Formula  Symmetry  Functional  States at the Fermi level per eV per atom of its element (Ca 3d)  States at the Fermi level per eV per atom of its element (In 5s)  States at the Fermi level per eV per atom of its element (In 5p)  States at the Fermi level per eV per atom of its element (Ga 4s)  States at the Fermi level per eV per atom of its element (Ga 4p)
hexagonal CaInGa  P6_3mc  DFT (r2SCAN)  0.11  0.014  0.063  0.016  0.065